Simulation summary

1. KCuS in Pnma, P on S's site, in the growth that favours it most: r²SCAN+rVV10 with HSE06 band edges formation energy E_f of the defect with charge 0 for a Fermi level at the top of the valence band 1.74 eV, formation energy E_f of the defect with charge -1 for a Fermi level at the top of the valence band 3.41 eV
2. BaIrSi2 in R-3m: r²SCAN Ir–Si nearest-neighbor distance 2.45 angstrom, Ba–Si nearest-neighbor distance 3.34 angstrom
3. LaAcTh2Sb4 in P2/m: r²SCAN+rVV10 calculated electronic band gap Eg with SOC included 0.00 eV
4. CO2 in C2, -1% biaxial strain in the (001) plane: GGA-PBEsol strain energy Es 1.671 meV atom⁻¹, avg. in-plane stress (+ = tension) -2.945 GPa
5. MnNi5Zn6 in Immm: r²SCAN volume 12.0 A^3/atom
6. Y3Mg2C in Cmmm: r²SCAN net magnetic moment μ 0.26 μB/atom
7. V2Co3Ga3 in Immm: r²SCAN shear modulus μ 97.5 GPa, tensile modulus 244 GPa, negative ratio of transverse to axial strain 0.25, ρ 8.36 g/cc, modulus of hydrostatic compression 162 GPa, universal anisotropic index 0.34
8. CaSc2Se4 in P2/m: r²SCAN+rVV10 valence-band hole effective mass at an angle of 2° to a 0.27 m_0, effective mass of holes in the b direction 0.64 m_0, hole effective mass at 2° from the normal to the ab plane 1.7 m_0